[r2SCAN meta-GGA] NASICON-type CaHf₄(PO₄)₆ (remark: without LO-TO splitting): highest phonon wavenumber at q = 0 (without LO–TO splitting) = 1243 cm-1
[DFT (PBEsol)] Co4N [Pm-3m], at 12 GPa: optical reflectivity at a wavelength of 589 nm = 56.92 %, refractive index at 589 nm = 2.427, optical extinction coefficient at a wavelength of 589 nm = 3.285, refractive index at 193 nm = 1.511, optical extinction coefficient at a wavelength of 193 nm = 1.749
[MACE-MPA-0 (machine-learned potential)] Sc₂GaP [No. 63], +0.5% (001) biaxial strain: E_strained − E_unstrained = 0.461 meV atom⁻¹, average in-plane stress (σxx + σyy)/2 (tensile > 0) = 0.748 GPa
[r²SCAN+rVV10] KTlS₄ [No. 1]: energy above the convex hull = 55 meV atom⁻¹, cohesive energy = 3.08 eV atom⁻¹, calculated density = 4.00 g/cc, SOC-corrected formation energy = -0.456 eV atom⁻¹